DFT results

Sr2AgAuO4 (C2/m); OFR2; conventional cell volume (16 atoms) 246.8 Å³
InTeBr (No. 12); r²SCAN+D3(BJ); conventional cell volume 393.4 Å³; number of formula units Z 4
Pt2TeI6 (P-1); r²SCAN+D4; conventional cell volume 677.9 Å³; number of formula units Z 2; volume per atom 37.66 Å³
Ca₂PBr (No. 166); r2SCAN; conventional cell volume (hexagonal axes) 325.1 Å³; number of atoms in the cell 12
MoNi₅ (No. 189); HISS; conventional cell volume 65.63 Å³; number of atoms in the cell 6
Al₂NP (No. 166); PBE; conventional cell volume (hexagonal axes, 12 atoms) 144.9 Å³
GdReB4 (Pbam); r2SCAN; conventional cell volume 251.8 Å³; number of atoms in the cell 24
Li₂O (lithia) (No. 225); optB88-vdW; conventional cell volume 98.78 Å³; number of atoms in the cell 12